Calculated properties

CsAu3In4 [P4/mmm] by r²SCAN -> ρ_calc 9.24 g/cc, atomization energy per atom 2.86 eV/atom, D(EF) 0.42 per eV per atom
amorphous In–Ge–Te (14 at.% In, 11 at.% Ge and 75 at.% Te) by r2SCAN+rVV10 (remark: a learned potential made the glass) -> density d 5.64 g/cc
CaCu2S2 [P-3m1] by optB86b-vdW -> ρ_calc 4.52 g/cc, ΔE vs. competing phases 12 meV per atom
MoPtNi2 [I-4m2] by r²SCAN -> ρ_calc 13.22 g/cc, mean distance to the closest neighbouring atom 2.577 Å, a-axis lattice constant 3.644 Å, lattice constant c 7.728 Å, average Pt-site bond length (12 nearest neighbors) 2.629 Å
Mg3AgSn2 [P4/mmm] by r²SCAN -> ρ_calc 5.33 g/cc
Ca3Ru [R-3m] by r²SCAN -> ρ_calc 2.56 g/cc, ΔE vs. competing phases 126 meV per atom, atomization energy per atom 3.01 eV/atom, D(EF) 0.69 per eV per atom
PuNbO4 [C2/c] by r²SCAN -> ρ_calc 8.45 g/cc, ΔE vs. competing phases -81 meV per atom, atomization energy per atom 6.77 eV/atom [measured: density 8.29 g/cm³ (monoclinic)]
stannite Cu2MgSnSe4 by r²SCAN -> ρ_calc 5.07 g/cc, ΔE vs. competing phases 20 meV per atom, atomization energy per atom 3.47 eV/atom [measured: density 5.188 g/cm³ (tetragonal, directly measured density)]
LiFeSe2 [I41/amd] by GGA-PBEsol -> ρ_calc 5.430 g/cc, mean distance to the closest neighbouring atom 2.416 Å, a-axis lattice constant 5.047 Å, lattice constant c 10.60 Å, average Se-site bond length (6 nearest neighbors) 2.576 Å
Nd3NS3 [Pnma] by r²SCAN -> ρ_calc 5.53 g/cc, ΔE vs. competing phases -6 meV per atom
Li4W2Mn3H18 [Imm2] by r²SCAN -> ρ_calc 5.55 g/cc, ΔE vs. competing phases 91 meV per atom, atomization energy per atom 2.81 eV/atom, D(EF) 0.12 per eV per atom
MgGa4Al3 [P4/mmm] by GGA-PBEsol -> ρ_calc 4.66 g/cc, D(EF) 0.37 per eV per atom